{"formula": "Bi6O18TeTi3", "sg": "P1", "case": "Bi vacancy, 1a position (0.28, 0.48, 0.61), optimal growth conditions for forming this defect", "xc": "r2SCAN with HSE06 band edges", "formation energy with Fermi level at valence band top (charge +2) [eV]": 3.89, "formation energy with Fermi level at valence band top (charge +1) [eV]": 3.70, "formation energy with Fermi level at valence band top (charge 0) [eV]": 4.40, "formation energy with Fermi level at valence band top (charge -3) [eV]": 7.41}
{"formula": "ilmenite-type ZnGeO3", "sg": "R-3", "case": "N on O's site, in the growth that favours it most", "xc": "r2SCAN with HSE06 band edges", "formation energy with Fermi level at valence band top (charge 0) [eV]": 2.91, "formation energy with Fermi level at valence band top (charge -1) [eV]": 5.31}
{"formula": "HfS3Sn", "sg": "Pnma", "case": "Sn vacancy, growth conditions giving the lowest defect formation energy", "xc": "r2SCAN+rVV10 with HSE06 band edges", "remark": "further charges may be stable", "formation energy with Fermi level at valence band top (charge +2) [eV]": 1.70, "formation energy with Fermi level at valence band top (charge 0) [eV]": 1.87, "formation energy with Fermi level at valence band top (charge -2) [eV]": 2.74}
{"formula": "ZrSnS3", "sg": "Pnma", "case": "F on S's site, site 4c at 0.17 0.25 0.49, in the growth that favours it most", "xc": "r2SCAN+rVV10 with HSE06 band edges", "formation energy with Fermi level at valence band top (charge +1) [eV]": -0.26, "formation energy with Fermi level at valence band top (charge 0) [eV]": 1.24}
{"formula": "orthorhombic perovskite lead(II) zirconate", "sg": "Pbam", "case": "native O interstitial, growth conditions giving the lowest defect formation energy", "xc": "r2SCAN with HSE06 band edges", "remark": "From another starting structure this defect rearranged the whole cell, so a lower form exists, its energies are upper limits, and its levels may be wrong", "formation energy with Fermi level at valence band top (charge +1) [eV]": 1.62, "formation energy with Fermi level at valence band top (charge 0) [eV]": 1.83, "formation energy with Fermi level at valence band top (charge -2) [eV]": 4.56}
{"formula": "ZrO2", "sg": "Pca21", "case": "Co on Zr's site, in the growth that favours it most", "xc": "r2SCAN with HSE06 band edges", "formation energy with Fermi level at valence band top (charge -3) [eV]": 11.34}
{"formula": "Ga3AlP4", "sg": "P-43m", "case": "Ho on Ga's site, in the growth that favours it most", "xc": "r2SCAN with HSE06 band edges", "formation energy with Fermi level at valence band top (charge +1) [eV]": 2.87, "formation energy with Fermi level at valence band top (charge 0) [eV]": 2.37, "formation energy with Fermi level at valence band top (charge -1) [eV]": 4.94, "formation energy with Fermi level at valence band top (charge -2) [eV]": 7.66}
{"formula": "GaO6Sc3", "sg": "R-3", "case": "Ga on the Sc site, growth conditions giving the lowest defect formation energy", "xc": "r2SCAN with HSE06 band edges", "remark": "further charges may be stable", "formation energy with Fermi level at valence band top (charge +2) [eV]": -0.93, "formation energy with Fermi level at valence band top (charge +1) [eV]": -0.42, "formation energy with Fermi level at valence band top (charge 0) [eV]": 0.47}